First-principles data

Sm2Ru2O7 pyrochlore by r2SCAN meta-GGA => largest spin moment within a sphere without 4f moments 1.17 μB, best other order less best altermagnet -0.2 meV per magnetic atom